Calculated properties

| Crystal | Symmetry | System | Method | ε_zz (z normal to the (110) plane) [%] |
|---|---|---|---|---|
| Fe6CoSi | P4/mmm | +0.5% biaxial strain in the (110) plane | DFT-PBEsol | -0.622 |
| WPtCu | P4/nmm | -1% biaxial strain parallel to (110) | DFT (r2SCAN) | 1.214 |